Computed values

[r2SCAN + spin-orbit coupling] RbAg₂Pb₂F₇ (rubidium silver lead fluoride) [Immm, #71]: spin-orbit-induced spin splitting in the valence band = 0.00 meV, valence-band spin-splitting strength αv = 0.00 eV Å, conduction-band spin splitting = 0.00 meV, conduction-band spin-splitting coefficient α = 0.00 eV Å
[r2SCAN+U] CdCo(AsO₄)(OH) [Pnma, #62]: average Bader charge of Cd = 1.40 e, average Bader charge of Co = 1.45 e, average Bader charge of H = 0.64 e, average Bader charge of As = 2.79 e, average Bader charge of O = -1.25 e